According to MACE-MPA-0 (machine-learned potential), Sr2ScTiO6 (Fm-3m) has a unit cell volume (Z = 4) of 526.1 Å³ and a volume per atom of 13.15 Å³.